Lu$_2$GaSi$_2$ (lutetium gallium silicide) (space group No. 71) by DFT-r2SCAN → unit cell volume 189.7 Å³, number of formula units Z 2
Ti$_3$Al$_4$ intermetallic (space group No. 187) by DFT-r2SCAN → unit-cell volume 112.3 Å³, number of atoms in the cell 7
FeCo3Pt2 (space group P2/m) by HISS (remark: doubtful: it relaxed to a cell whose proportions differ from the given one's by over 8%) → conventional cell volume (Z = 1) 82.82 Å³
Sr$_3$Zn$_3$Sb$_4$ (strontium zinc antimonide) (space group No. 220) by DFT-r2SCAN → unit cell volume (40 atoms) 1071 Å³
LaNi$_4$Cu intermetallic (space group No. 187) by DFT-PBEsol → unit cell volume 83.45 Å³, number of atoms in the cell 6, volume per atom 13.91 Å³
Ca2Al2Se5 (space group P-3m1) by rev-vdW-DF2 → unit-cell volume 233.6 Å³, number of formula units Z 1
Ba2Co3O5 (space group Immm) by rigid-ion Morse (force field) (remark: doubtful: it relaxed to a cell whose proportions differ from the given one's by over 8%) → cell volume V (Z = 2) 287.1 Å³
MgVGe (space group P4/nmm) by DFT-r2SCAN → conventional cell volume 99.67 Å³, number of atoms in the cell 6